Calculated properties

According to DFT-PBEsol, orthorhombic Co1 Fe2 Ge8 Ni1 (space group Immm, #71) ((010) biaxial strain, ε = -1.6%) has a density of states within about 0.4 eV of the Fermi level of 0.405 states/eV per atom, a spin polarisation near the Fermi level of 16.24 %, a largest spin moment on one atom of 0.549 μB, an energy relative to the unstrained cell of 8.665 meV/atom and a mean in-plane stress, positive in tension of -5.391 GPa.
According to DFT-PBEsol, monoclinic Ag1 S1 Te2 (space group Cm, #8) has a Poisson's ratio (Hill average) of 0.362, a longitudinal speed of sound in a polycrystal of 3.059 km/s, a transverse speed of sound in a polycrystal of 1.423 km/s and an elastic Debye temperature of 163.7 K.
At the rev-vdW-DF2 level, cubic Co2 Ta1 (space group Fd-3m, #227) (at 6 GPa) shows a net magnetic moment of 0.07 μB per atom.
At the DFT-r2SCAN level, orthorhombic Ga5 Rh6 Y3 (space group Pmmn, #59) shows a calculated band gap of 0.00 eV.
At the r²SCAN+rVV10 level, tetragonal Cu2 O4 Sb2 Se2 Y1 (space group I4/mmm, #139) shows a width of hyperbolic range of 0.55 eV and a mean interband ε2 from 800 to 2500 nm of 5.7.
According to HSE06+SOC, holes in monoclinic La2 S6 Sc1 Y1 (space group P2_1/c, #14) has a Seebeck coefficient at 600 K (doping 1e+18 per cm³) of 561 μV/K, a Seebeck coefficient at 600 K (doping 1e+19 per cm³) of 364 μV/K, a Seebeck coefficient at 600 K (doping 1e+20 per cm³) of 186 μV/K and a Seebeck coefficient at 600 K (doping 1e+21 per cm³) of 79 μV/K.
At the PBEsol+DMFT at 600 K with a fixed double counting, paramagnetic level, orthorhombic B1 Co2 Ta1 (space group Pnma, #62) (double counting: fixed, bands: pbesol, kelvin: 600) shows a paramagnet's gap by DMFT of 0.0 eV, a mass enhancement by DMFT of 1.24, an electronic heat capacity coefficient γ by DMFT, per formula unit of 4.9 mJ/(mol K²), a paramagnet's largest lasting local moment along one axis by DMFT of 0.11 μB and a largest instantaneous local moment along one axis by DMFT of 1.44 μB.
At the DFT-r2SCAN level, IrGa (space group P63/mmc) (remark: doubtful: two programs disagree under PBEsol) shows a density of 13.66 g/cm³.
According to DFT-r2SCAN, tetragonal Pt5 Ti1 Zn4 (space group P4/mmm, #123) has a largest spin moment within a sphere of 0.64 μB.
At the DFT-r2SCAN level, PuTiO5 (space group C2/m) shows a sizes of spin moments (with spin-orbit coupling, Pu) of 1.63 μB.
At the DFT-r2SCAN level, rhombohedral Al4 Cd1 P4 Se1 (space group R3m, #160) (remark: signs depend on the cell's orientation) shows a second-harmonic coefficient (d33) of 25.4 pm/V, a second-harmonic coefficient (d22) of -14.8 pm/V and a second-harmonic coefficient (d31) of -11.0 pm/V.
At the r²SCAN+rVV10 with HSE06 band edges level, an I substitutional on Se in monoclinic Ge2 Se5 Sr2 (space group P2_1/c, #14) (crystallographic site 4e, x/a = 0.32, y/b = 0.51, z/c = 0.29) (remark: further charges may be stable) shows a transition level above valence band (+1/-1) of 1.98 eV and a transition level below conduction band (+1/-1) of 0.16 eV.
At the DFT-r2SCAN level, tetragonal Hg1201 (space group P4/mmm, #123) shows an isochoric specific heat at 298 K of 0.288 J/(g K).
According to Meep, on r²SCAN+rVV10, hexagonal niobium ditelluride (space group P-6m2, #187) has a wire-grid extinction ratio at 365 nm of 39.0 dB and a wire-grid transmittance at 365 nm of 60 %.
According to r²SCAN with HSE06 band edges, H at an interstitial site in orthorhombic La1 O9 Sb3 (space group Cmcm, #63) (at the chemical potential limit most favorable to the defect) (remark: further charges may be stable) has a formation energy with Fermi level at valence band top (charge +1) of -2.08 eV.
According to MS2, tetragonal Ge2 Hf1 Pt2 (space group I4/mmm, #139) (remark: doubtful: it includes the strain energy of another functional's geometry) has a formation energy of -0.43 eV per atom.
According to DFT-r2SCAN, tetragonal B2 N1 Rh2 Sr1 (space group I4/mmm, #139) has a colour CIELAB (L*) of 73, a colour CIELAB (a*) of 2, a colour CIELAB (b*) of -1 and a colour CIELAB (C*) of 2.
At the HISS level, the (110) surface of MoPt2Cu (space group P4/mmm) (5.8 Å film) (remark: doubtful: it includes the strain energy of another functional's geometry) shows a surface energy of 2.55 J/m².
According to DFT-HSE06, triclinic As1 Ge1 Hg2 P3 Sn1 (space group P1, #1) has a hole mass (harmonic mean over directions) of 0.076 m_e and an energy of mixing from Hg2SnGeP4 and Hg2SnGeAs4 in the I-4 structure of 3.276 meV/atom.
According to r²SCAN+SOC, rhombohedral Mo1 Se10 V4 (space group R3m, #160) has a magnetic anisotropy constant of -0.78 MJ/m³ and a magnetic anisotropy energy of -0.37 meV per magnetic atom.
At the r²SCAN shifted to the HSE06 gap level, trigonal Ag1 Pt2 Se3 (space group P-3m1, #164) shows a calculated onset above band gap of 0.35 eV, an onset of direct absorption at 10 per μm of 1.07 eV, a direct absorption at 589 nm of 34 per μm and an efficiency of an ideal solar cell 0.5 μm thick by direct absorption of 15.9 %.
According to DFT-r2SCAN, tetragonal Nb1 Sn1 Zr2 (space group P4/mmm, #123) has a mean Bader charge (Zr) of 0.90 e, a mean Bader charge (Nb) of -0.40 e and a mean Bader charge (Sn) of -1.40 e.
At the DFT-r2SCAN level, orthorhombic Ta1 W2 (space group Fmmm, #69) shows a bulk modulus of 278 GPa.
At the DFT-r2SCAN level, monoclinic As1 Mg2 P3 Si2 (space group C2, #5) shows a percent change of axes for 1 percent of volume (a) of 0.45, a percent change of axes for 1 percent of volume (b) of 0.24 and a percent change of axes for 1 percent of volume (c) of 0.24.